Th₄C₃N (Pm3̄m, no. 221) by DFT (r2SCAN) -> density 10.75 g/cm³, cohesive energy 7.19 eV/atom, states at Fermi level 0.39 per eV per atom
NaNiF₂ (P4/mmm, no. 123) by DFT (r2SCAN) -> density 4.20 g/cm³, energy above competing phases 340 meV/atom, cohesive energy 3.88 eV/atom